Simulation summary

| crystal | space group | functional | direct optical absorption onset E_onset at 1 μm⁻¹ [eV] | calculated absorption edge offset above E_g [eV] | direct optical absorption onset E_onset at 10 μm⁻¹ [eV] | coefficient of direct absorption for 589 nm light [per μm] | maximum theoretical PV efficiency for a 0.5-micrometer-thick absorber (direct absorption only) [%] |
|---|---|---|---|---|---|---|---|
| K2 Mn3 S4 | P2/c, monoclinic | r2SCAN shifted to the HSE06 gap | 3.59 | 0.23 | 3.98 | 0.00 | 1.0 |
| SrAl2S4 | Fddd | r2SCAN shifted to the HSE06 gap | 5.11 | 0.30 | 5.64 | 0.00 | 0.0 |
| Cl2 Cr1 I2 Rb2 | Cmce, orthorhombic | r2SCAN+U+rVV10 shifted to the HSE06 gap | 2.89 | 0.00 | 2.96 | 0.00 | 5.7 |
| Al2 S1 Se3 Zn1 | P1, triclinic | r2SCAN shifted to the HSE06 gap | 3.54 | 0.10 | 4.37 | 0.00 | 1.1 |